Computed values

Compound; Symmetry; Case; Method; Remark; Result; experiment
PbLaInTe₃; Imm2, no. 44; -; r2SCAN+rVV10; -; calculated Eg 0.66 eV; -
Ti2Zn3Al3; Pmmm; -; PBEsol with the coupling to phonons; -; Sommerfeld coefficient 8.18 mJ/(mol K²); -
Tl5Hg2I4Br5; I4/mcm; -; r2SCAN+rVV10; -; "vibrational Helmholtz energy A_vib at 50 K 8 meV atom⁻¹; vibrational Helmholtz energy A_vib at 100 K -5 meV atom⁻¹; vibrational Helmholtz energy A_vib at 200 K -49 meV atom⁻¹; vibrational Helmholtz energy A_vib at 298 K -104 meV atom⁻¹; vibrational Helmholtz energy A_vib at 600 K -318 meV atom⁻¹; vibrational Helmholtz energy A_vib at 1000 K -662 meV atom⁻¹"; -
half-Heusler MgPdSb; F-43m, no. 216; -; r²SCAN; -; atomic volume 20.8 Å3/atom; -
(001)-oriented Mg₂WO₅ surface; Cmcm, no. 63; Mg termination above O, from the bulk band edges; HSE06; -; surface ionization potential (IP) 8.10 eV; -
Mo₃AlB₄; Pmmm, no. 47; -; r²SCAN; -; "G 167 GPa; Young's modulus (Y) 415 GPa; Poisson's ratio 0.25; density 7.32 g/cc; B 272 GPa; universal elastic anisotropy index 0.05"; -
(100)-oriented Ti₃Ag surface; P4/nmm, no. 129; 7.2 Å slab; HSE03; doubtful: it includes the strain energy of another functional's geometry; surface energy 1.84 J m⁻²; -
Sr3Fe3SbSi2O14; P321; -; r2SCAN+U; -; paramagnetic Curie temperature θp -95 K; -
ordered Hf₀.₅Zr₀.₅O₂; Pc, no. 7; vacancy–Sr complex (V_O–Sr_Hf), ordered mixed crystal; HSE06; the host may rearrange around Sr_Hf–v_O(+2); E_bind for Sr_Hf⁰ + V_O²⁺ -> (Sr_Hf–V_O)²⁺ (isolated defects minus complex) 1.07 eV; -
Nb₃IrN; Cmcm, no. 63; -; r²SCAN; -; "Nb 4d contribution to N(EF) in states per eV per Nb atom 0.89; Ir 5d contribution to N(EF) in states per eV per Ir atom 0.58; N 2p contribution to N(EF) in states per eV per N atom 0.072"; -
Ba3Au2Al2; Immm; -; r²SCAN; -; "electric field gradient Vzz at Al 0.71 ×10²¹ V/m²; ηQ(Al) 0.36; absolute value of eQV_zz/h at the aluminum nucleus 2.51 MHz; frequency of the uppermost Al NQR line 0.736 MHz"; -
(110)-oriented NaCl-type LiI surface; -; 6.3 Å slab; r2SCAN+rVV10; -; surface ionization potential (IP) 5.77 eV; LiI (Fm-3m): surface ionisation energy 7.3 eV (photoemission threshold)
C₄H₇LiO₂; P2₁/c, no. 14; -; r2SCAN+rVV10; -; "ratio of bulk modulus to shear modulus 2.00; vl 4.17 km/s; shear wave velocity 2.29 km/s; mean sound velocity vm 2.55 km/s; ΘD 369 K; κ_min 1.2 W/(m·K)"; -
CaTiRuO6; P-3; -; r²SCAN; -; site-resolved magnetic moment (Ru) 1.08 μ_B; -
Sr2MnTaO6; C2/m; -; r2SCAN+U shifted to the HSE06 gap; -; "long-wavelength limit of the optical refractive index n∞ 2.07; electronic dielectric constant 4.27; refractive index at 589 nm 2.13; Δn(589 nm) 0.160"; -
NiMn₄O₈; C2/m, no. 12; -; HSE06; -; "electronic dielectric constant 5.30; index of refraction 2.30; n_max − n_min 0.673; below-gap reflectance 0.156; electronic part of the polarisability (αel) 20.5 Å³ per formula unit"; -
C16H14O4S2; P-1; -; r2SCAN+rVV10; -; atomic volume 10.1 Å3/atom; -
GaAs0.875Sb0.125/AlAs0.9375Sb0.0625 on GaAs0.875Sb0.125(110); -; -; HSE06+SOC; -; "conduction band discontinuity ΔEc (positive if higher in AlAs₀.₉₃₇₅Sb₀.₀₆₂₅) 0.251 eV; valence band discontinuity ΔEv (positive if higher in GaAs₀.₈₇₅Sb₀.₁₂₅) 0.611 eV; calculated band gap Eg of GaAs₀.₈₇₅Sb₀.₁₂₅ 0.992 eV; calculated band gap Eg of AlAs₀.₉₃₇₅Sb₀.₀₆₂₅ 1.85 eV"; -
CdZn2O3; P31m; -; PET-OMAD-S (machine-learned potential); -; atomic volume 13.1 Å3/atom; -
Cr7Sn; Pm-3; -; HSE06; -; DOS near EF (about ±0.2 eV) 0.683 states/eV per atom; -
molybdenum(111)/tantalum nitride (10-11) [P-6m2]; -; -; r2SCAN+rVV10; -; "interface separation energy 5.04 J m⁻²; minimum interfacial distance 2.10 Å; contact potential across the interface -0.297 eV"; -
perovskite SrBiO₃; -; -; r²SCAN; -; B0 122 GPa; -
(100)-oriented Ba₄SrSn₅O₁₅ surface; P4/mmm, no. 123; Ba₄SrO₅ termination above Sn₅O₁₀, from the bulk band edges; HSE06; -; surface ionization potential (IP) 4.85 eV; -
Ag₃Mn₃VSe₈; R-3m, no. 166; -; HLE17; -; magnetization M 0.87 μB per atom; -
BaCu₂F₈; C2, no. 5; -; HSE06; -; calculated Eg 3.75 eV; -
Ti₄MoPt₃; P4/mmm, no. 123; -; LDA; -; DOS near EF (about ±0.2 eV) 1.110 states/eV per atom; -
K3BiPu2S6; C2/m; -; r2SCAN+rVV10 shifted to the HSE06 gap; -; "E_onset (direct absorption, α = 1/μm) 3.01 eV; calculated offset of the absorption onset above the band gap 0.12 eV; E_onset (direct absorption, α = 10/μm) 4.33 eV; direct optical absorption coefficient α at λ = 589 nm 0.00 per μm; maximum theoretical PV efficiency for a 0.5-micrometer-thick absorber (direct absorption only) 4.2 %"; -
Cs₂C₃HO₃N₃·2H₂O; Imm2, no. 44; -; r²SCAN; -; atomic volume 13.5 Å3/atom; -
Th₂(CN₂)N₂; I4/mmm, no. 139; -; r²SCAN; -; "energy above hull (E_hull) 150 meV atom⁻¹; cohesion energy 6.84 eV/atom; density 7.66 g/cc; spin-orbit-corrected formation energy per atom -1.315 eV/atom"; -
Cs₃Dy₂ScTe₆; C2/m, no. 12; -; r2SCAN+rVV10; -; ΔE(VB1–VB2) 0.00 eV; -
TiFe2Pb; Fm-3m; -; BEEF-vdW; -; lowest Γ-point phonon frequency excluding acoustic modes (imaginary reported as negative) 193.0 cm⁻¹; -
Zr₃PdC; Cmcm, no. 63; -; r²SCAN; -; B0 149 GPa; -